Calculated properties

compound & symmetry & functional & conventional cell volume [Å³] & number of formula units Z \\
\hline
orthorhombic SiP & Cmc21 & MACE-MPA-0 (a learned potential that was trained on PBE), at its own relaxed structure and not DFT's & 1038 & 24 \\
RbLiBr2 & Cmcm, No. 63 & r2SCAN & 506.4 & 4 \\